| compound | space group | functional | result | expt. |
|---|---|---|---|---|
| Cs2MgCrH6 | P-3m1 | r2SCAN | theoretical minimum direct energy gap 0.82 eV | - |
| BaBeO₂ | I4̄2d, no. 122 | HSE06 | theoretical minimum direct energy gap 5.53 eV; density 5.92 g/cc | - |
| AlSiTe₃ | P3̄1m, no. 162 | HSE06 | theoretical minimum direct energy gap 1.77 eV | - |
| LiF | P6₃/mmc, no. 194 | HSE06 | theoretical minimum direct energy gap 11.53 eV | LiF (Fm-3m): band gap 13.6 eV (direct, at zone centre) |
| Mg₂ZnWO₆ | R3, no. 146 | r2SCANh | theoretical minimum direct energy gap 4.38 eV; theoretical electronic band gap Eg with SOC included 4.23 eV; density 6.20 g/cc; decomposition energy (negative if stable) 37 meV per atom | - |
| Au2S | Pn-3m | HSE06 | theoretical minimum direct energy gap 2.97 eV; density 9.47 g/cc | density 11 g/cm³ (cubic, 298 K) |
| H-LaBO3 | P21/m | HSE06 | theoretical minimum direct energy gap 6.55 eV | - |
| LiC₂H | P2₁/m, no. 11 | HSE06 | theoretical minimum direct energy gap 5.24 eV | - |
| BaSiF₆ | R3̄m, no. 166 | HSE06 | theoretical minimum direct energy gap 10.30 eV | - |
| Li2SrTe2 | P-3m1 | HSE06 | theoretical minimum direct energy gap 3.80 eV; density 4.13 g/cc; decomposition energy (negative if stable) 3 meV per atom | - |
| CsLi₂BaCl₅ | P4/mmm, no. 123 | HSE06 | theoretical minimum direct energy gap 6.39 eV | - |
| SrY₂Al₂O₇ | I4/mmm, no. 139 | HSE06 | theoretical minimum direct energy gap 5.91 eV | - |
| BaCuSeI | Cc, no. 9 | HSE06 | theoretical minimum direct energy gap 2.95 eV | - |
| NaLiBe₂N₂ | I4/mcm, no. 140 | HSE06 | theoretical minimum direct energy gap 3.60 eV | - |
| Li6BN3 | R-3m | HSE06 | theoretical minimum direct energy gap 1.69 eV; density 1.66 g/cc | - |
| Sc₂Ge₂O₇ | I4̄2d, no. 122 | HSE06 | theoretical minimum direct energy gap 5.72 eV | - |